Computed values

LaSF in R-3m, rhombohedral | PBEsol+D3(BJ) | volume of the conventional unit cell (hexagonal axes): 396.0 Å³ | number of atoms in the cell: 18
Au2Ni2In2BiSb in Pm, monoclinic | PET-OMat-S (machine-learned potential) | volume of the conventional unit cell (Z = 1): 169.3 Å³
CuAlSi2O6 in R32, rhombohedral | HSE06 | volume of the conventional unit cell (hexagonal axes, 30 atoms): 246.1 Å³ | volume per atom: 8.202 Å³
SrLiAgO2 in P-4m2, tetragonal | SevenNet-0 (machine-learned potential) | volume of the conventional unit cell (Z = 4): 316.1 Å³ | volume per atom: 15.80 Å³
Mg3Hf2Ta2S8 in P2/m | PBEsol | volume of the conventional unit cell (Z = 1): 259.1 Å³
Mn3Si in Pm-3n | HSE06 (remark: doubtful) | volume of the conventional unit cell (Z = 2): 123.6 Å³
Cu2MoWO7 in P-1, triclinic | PET-MAD-S 1.6 (machine-learned potential) | volume of the conventional unit cell (22 atoms): 265.9 Å³
L12 Pt3Fe in Pm-3m, cubic | PBEsol (remark: not the ground state) | volume of the conventional unit cell (Z = 1): 57.37 Å³ | volume per atom: 14.34 Å³